First-principles data

## Ba2TiO4 [I4/mmm]
r2SCAN meta-GGA results
total spin moment per formula unit: 0.00 μB

## PtNi [R3̄m]
DFT (PBE) results
total spin moment per formula unit: 1.02 μB

## AlMn₃Mg₂ [P6₃/mmc]
r2SCAN meta-GGA results
total spin moment per formula unit: 0.00 μB

## V6CN [C2/c]
r2SCAN meta-GGA results
total spin moment per formula unit: 0.00 μB

## GaFe [R3̄m]
r2SCAN meta-GGA results
total spin moment per formula unit: 2.35 μB

## Sn₅RuU [P4/mmm]
DFT (PBEsol) results
remark: another spin order may be lower
total spin moment per formula unit: 2.35 μB

## Sn₂Ir₂Ce [P4/nmm]
r2SCAN meta-GGA results
total spin moment per formula unit: 0.00 μB

## Ga₂Se₅ [I4/m]
r²SCAN+rVV10 results
total spin moment per formula unit: 0.00 μB

## SrRhF6 [R-3]
N12 results
total spin moment per formula unit: 1.00 μB

## YAl4N5 [P63mc]
r2SCAN meta-GGA results
total spin moment per formula unit: 0.00 μB

## Ba2SrRuO6 [I4/m]
PBEsol+SOC results
remark: not the ground state
total spin moment per formula unit: 1.96 μB

## V₂Y₅O₁₂ [C2/m]
r2SCAN meta-GGA results
remark: other calculations of this phase find no net moment
total spin moment per formula unit: 0.99 μB

## Cu₃Co₃Sb₂ [Amm2]
vdW-DF2 results
remark: another spin order may be lower
total spin moment per formula unit: 2.68 μB

## Sb₂FeAlO₆ [C2/m]
LAK results
remark: doubtful; another spin order may be lower
total spin moment per formula unit: 2.49 μB

## TaScN₂ [R3m]
r2SCAN meta-GGA results
total spin moment per formula unit: 0.00 μB

## MnGe₃SSe₃ [Cm]
HSE06 hybrid DFT results
remark: not the ground state
total spin moment per formula unit: 5.00 μB